Formula, Symmetry, Theory, Photon energy at which transitions between bands give an ε2 of 1 for the best-conducting or the mean polarisation [eV], Energy of the lowest plasmon for the best-conducting or the mean polarisation [eV]
Li2Ca6Sc4O11, #164, "r²SCAN, for the best-conducting or the mean polarisation", 0.38, 0.72